First-principles data

Compound  Symmetry  Functional  Remark  Result
trigonal Te  P3_121  PBE+D3  -  unit cell volume 98.83 Å³; number of atoms in the cell 3
MoNi3  P63/mmc  r2SCAN  -  unit cell volume (8 atoms) 92.83 Å³
HfReS2Se2  P3m1  rev-vdW-DF2  -  unit cell volume 126.3 Å³; number of atoms in the cell 6
Na2Sc2SnS6  C2/m  r2SCAN  -  unit cell volume 486.9 Å³; number of atoms in the cell 22; volume per atom 22.13 Å³
SnPt3S8  P-3m1  GFN1-xTB (tight binding)  doubtful: it relaxed to a cell whose proportions differ from the given one's by over 8%  unit cell volume (Z = 1) 199.3 Å³
NiGa2Se4  I-42m  PBEsol  -  unit cell volume (Z = 2) 311.3 Å³; volume per atom 22.23 Å³
Mg7Sn  Fm-3m  PBEsol+D3  -  unit cell volume 697.1 Å³; number of atoms in the cell 32
Pd2PtAl  P4/mmm  PBEsol  -  unit cell volume 57.32 Å³; number of atoms in the cell 4; volume per atom 14.33 Å³
α-Sn  Fd-3m  SCAN  -  unit cell volume 282.1 Å³; number of atoms in the cell 8; volume per atom 35.27 Å³
Ag2SrGeO4  I222  HSE06  -  unit cell volume 237.1 Å³; number of formula units Z 2; volume per atom 14.82 Å³
AgAuSe  C2/m  r2SCAN  -  unit cell volume (Z = 4) 276.5 Å³
BaRuTe  P-6m2  N12  -  unit cell volume (3 atoms) 83.79 Å³
Co(ClO4)2  R-3  r²SCAN+rVV10  -  unit cell volume (hexagonal axes) 413.2 Å³; number of atoms in the cell 33; volume per atom 12.52 Å³
WTa3Se2Te6  P3m1  rev-vdW-DF2  -  unit cell volume (12 atoms) 303.4 Å³
Co6GaGe  P4/mmm  r2SCAN  -  unit cell volume (Z = 1) 90.72 Å³; volume per atom 11.34 Å³
SnHg3Se2Te2  Cmm2  WC  doubtful: it relaxed to a cell whose proportions differ from the given one's by over 8%  unit cell volume (16 atoms) 498.0 Å³
MgCdZnHgTe4  Pmm2  PET-OMAD-S (machine-learned potential)  -  unit cell volume 259.9 Å³; number of atoms in the cell 8; volume per atom 32.48 Å³
Pt12Ga3Sb  P4/mmm  r2SCAN  -  unit cell volume 245.4 Å³; number of formula units Z 1
Ga4P3As  Cm  GFN1-xTB (tight binding)  -  unit cell volume 365.1 Å³; number of formula units Z 2
La3AuSi3  C2/m  r2SCAN  -  unit cell volume 698.3 Å³; number of formula units Z 4; volume per atom 24.94 Å³
rock-salt LaS  -  LDA  -  unit cell volume 192.2 Å³; number of atoms in the cell 8
K2W4O13  P6  r2SCAN  -  unit cell volume (57 atoms) 826.5 Å³
MnFe2Ni3  C2/m  PBEsol  doubtful  unit cell volume 127.8 Å³; number of atoms in the cell 12; volume per atom 10.65 Å³
W7S30  P1  HSE06+D3  -  unit cell volume 792.9 Å³; number of formula units Z 1
Pb4ZnSeTe4  I4/mmm  SevenNet-l3i5 (machine-learned potential)  -  unit cell volume (Z = 2) 671.5 Å³; volume per atom 33.58 Å³
K3CeTm3S8  R-3m  r²SCAN+rVV10  -  unit cell volume (hexagonal axes, Z = 3) 1194 Å³
In2SiF6  Fm-3m  SevenNet-0 (machine-learned potential)  -  unit cell volume 641.5 Å³; number of formula units Z 4; volume per atom 17.82 Å³
Sr2LuTaO6  Fm-3m  r²SCANh  -  unit cell volume (Z = 4) 561.6 Å³
NiVF6  R-3  PBEsol  not the ground state  unit cell volume (hexagonal axes) 289.1 Å³; number of atoms in the cell 24
ZnMo2O7  P2_1  r2SCAN  -  unit cell volume 338.6 Å³; number of formula units Z 2
MoAg2  Cmcm  r2SCAN  -  unit cell volume (Z = 4) 200.9 Å³
Nb2SiTe4  P21/c  r²SCAN+rVV10  -  unit cell volume (Z = 2) 365.5 Å³